Calculations on hexagonal H3O3Sm [P6_3/m, #176] with HSE06+D3 (remark: 4f levels left out) yield a computed band-gap energy of 5.55 eV.
With r²SCAN, we obtain for tetragonal CaIn2Zn2 [I4/mmm, #139] a ħω_p (intraband, unscreened) of 6.39 eV, a minimum unscreened ħω_p over polarizations of 6.00 eV, a lowest-energy plasmon of 11.64 eV, a plasmonic figure of merit −ε′/ε″ at 633 nm of 0.16, a total solar absorptance of an opaque surface of 36 % and a T_lum (film thickness 10 nm) of 20 %.
Calculations on tetragonal SbY2 [P4/nmm, #129] with r²SCAN+rVV10 yield a formation energy of -0.99 eV per atom.
Calculations on grossite (Al4CaO7) with GGA-PBEsol yield a highest phonon frequency at q = 0 for the cell used in the calculation of 919.9 cm-1.
Calculations on Tl4GeS4 [Cc] with r²SCAN+rVV10 yield an energy above the convex hull of 0.0 meV atom⁻¹, a crystal binding energy relative to isolated atoms of 3.36 eV per atom, a calculated density of 6.88 g/cm³ and a formation energy per atom including spin-orbit coupling of -0.435 eV per atom. In experiments on Tl4GeS4 (monoclinic), the density is 6.84 g/cm³ (X-ray density).
Calculations on orthorhombic Ca2OS [Pmma, #51] with WC (remark: doubtful) yield an orientationally averaged effective hole mass (harmonic average) of 0.365 mₑ.
With r²SCAN, we obtain for monoclinic CuLi4O6W [C2, #5] an E(VB) − E(VB−1) in the spin channel of the valence-band maximum of 0.51 eV.
Calculations on KSnAs [P63mc] with r²SCAN+rVV10 yield a maximum directional lattice thermal conductivity at 300 K from the Boltzmann transport equation with r2SCAN of 4.06 W m-1 K-1.
With r²SCAN, we obtain for Mg2Cr3TiS8 [R-3m] a u_rms of Mg along c at 298 K of 0.096 angstrom, an rms displacement of Mg perpendicular to c at 298 K of 0.098 angstrom, a u_rms of Cr along c at 298 K of 0.088 angstrom, an rms displacement of Cr perpendicular to c at 298 K of 0.087 angstrom, a u_rms of Ti along c at 298 K of 0.083 angstrom and an rms displacement of Ti perpendicular to c at 298 K of 0.099 angstrom.
With r²SCAN, we obtain for tetragonal CoCrFe4 [P4/mmm, #123] an ωp of 4.09 eV, a r.m.s. Fermi speed of 3.29 ×10⁵ m/s, a ρ0 × λ of 10.9 ×10⁻¹⁶ Ω m², a minimum plasma frequency of 3.49 eV, a ħω_p (max) of 4.36 eV and a figure of merit ρλ along the optimal transport axis of 9.43 ×10⁻¹⁶ Ω m².
Calculations on B2NP [Pmn21] with r²SCAN yield an electron effective mass of 0.61 mₑ.
Calculations on monoclinic Ca8Ga2Ge [C2/m, #12] with r²SCAN yield a shear modulus G of 17.8 GPa, an E-modulus of 44.0 GPa, a Poisson's ratio of 0.23, a calculated density of 2.64 g/cm³, a K of 26.2 GPa and a universal elastic anisotropy index of 1.5.
With r²SCAN, we obtain for the complex formed by an interstitial F atom and a Ge vacancy in Ge a (0/1+) thermodynamic transition level above the valence band edge of -0.09 eV, an acceptor ionization energy (1−/0) of 0.17 eV, a (2−/1−) thermodynamic transition level above the valence band edge of 0.36 eV and a (3−/2−) thermodynamic transition level above the valence band edge of 0.59 eV.
With r²SCAN, we obtain for a hexagonal Hg3Pd2Sc3(11-21) slab [P-62m, #189] a surface energy of 1.12 J/m2.
Calculations on Pnnm RuAs2(010) on I-42d AgInS2(103) with r²SCAN+rVV10 yield a W_sep of 0.978 J/m2, a minimum distance across the interface d_min of 2.18 angstrom and a dipole potential step across the interface of -1.29 eV.
With GGA-PBEsol, we obtain for rhombohedral AsRbTe2 [R3m, #160] an elastic stiffness coefficient c13 of 20.76 GPa, an elastic stiffness coefficient c33 of 57.89 GPa, an elastic stiffness coefficient c44 of 18.76 GPa, a polycrystalline Poisson's ratio ν (Hill average) of 0.267, an aggregate compressional wave velocity VP of 3.249 km s⁻¹ and a transverse elastic wave velocity in the polycrystal of 1.831 km s⁻¹.
With r²SCAN, we obtain for orthorhombic AuYb [Pnma, #62] a bulk modulus B0 of 68 GPa.
With r²SCAN, we obtain for SrHg2F8 [I422] an average on-site force constant of Sr of 116 N/m, an average on-site force constant of Hg of 341 N/m and an average on-site force constant of F of 94 N/m.
Calculations on tetragonal CInNi2Ru [P4/mmm, #123] with r²SCAN yield a resistivity–mean free path product along the worst axis of 19.5 ×10⁻¹⁶ Ω m².
Calculations on monoclinic Ga4La3Ru2 [C2/m, #12] with r²SCAN yield a ratio of absorption cross-section to particle volume for a small sphere suspended in water at wavelengths of 400 to 700 nm of 15 μm²/μm³ and a ratio of absorption cross-section to particle volume for a small sphere suspended in water at wavelengths of 700 to 1350 nm of 5.3 μm²/μm³.
Calculations on monoclinic Mo2RhTa6 [C2/m, #12] with r²SCAN yield a DOS at EF of 0.37 per eV per atom.
Calculations on a triclinic CuMgO7P2(001) slab [P-1, #2] with r²SCAN+U+rVV10 yield a surface energy of 0.94 J/m2.
With r²SCAN+U, we obtain for tetragonal BaCuFeO5Y [P4mm, #99] a mh* (ab plane) of 0.39 mₑ.
Calculations on Rb2MgFeH6 [P-3m1] with r²SCAN yield a formation energy of -0.29 eV per atom.
Calculations on orthorhombic NiPt2 [Immm, #71] (spins ferromagnetic) with WC yield a computed band-gap energy of 0.00 eV.
Calculations on monoclinic CrMn2S6Sb [C2/m, #12] with r²SCAN+U+rVV10 yield a largest site-resolved magnetic moment of 4.02 Bohr magnetons, a magnetisation μ0M of 0.63 T, a magnitude of the spin polarisation P at the Fermi energy of 98 % and an energy of the lowest non-ferromagnetic order relative to the ferromagnetic state of 12 meV per magnetic atom.
With r²SCAN with HSE06 band edges, we obtain for O vacancy in Ba(ClO3)2·H2O [C2/c] (site 4e at 0 0.8 0.25, in equilibrium with the phases into which the crystal would decompose) (remark: further charges may be stable) a defect formation energy at mid-gap of 3.19 eV.
With HSE, we obtain for hexagonal HfSSe [P6_3mc, #186] (+0.75% uniaxial strain along [1-100]) a computed minimum vertical band gap of 2.376 eV.
With r²SCAN, we obtain for tetragonal As2CsRu2 [I4/mmm, #139] an ωp of 3.02 eV, a r.m.s. Fermi speed of 3.94 ×10⁵ m/s, a ρ0 × λ of 21.8 ×10⁻¹⁶ Ω m², a minimum plasma frequency of 1.35 eV, a ħω_p (max) of 3.57 eV and a figure of merit ρλ along the optimal transport axis of 15.9 ×10⁻¹⁶ Ω m².
Calculations on tetragonal Co3MoTi4 [P4/mmm, #123] with r²SCAN yield a shear modulus G of 65 GPa.
With GGA-PBEsol, we obtain for rhombohedral CdPb4STe4 [R-3m, #166] (+1.6% biaxial strain in the (0001) plane, other dimensions held) a lowest zone-center optical phonon frequency (negative if imaginary) of 28.05 cm-1.
Calculations on tetragonal GaPt2SrZn [I-4m2, #119] with r²SCAN yield an ωp of 5.52 eV, a r.m.s. Fermi speed of 7.57 ×10⁵ m/s, a ρ0 × λ of 13.1 ×10⁻¹⁶ Ω m², a minimum plasma frequency of 5.11 eV, a ħω_p (max) of 5.71 eV and a figure of merit ρλ along the optimal transport axis of 12.1 ×10⁻¹⁶ Ω m².